| Crystal | Space group | Theory | Magnetic moment [μB per formula unit] |
|---|---|---|---|
| CsPu$_{3}$F$_{10}$ | C2/m | r2SCAN+U | 15.00 |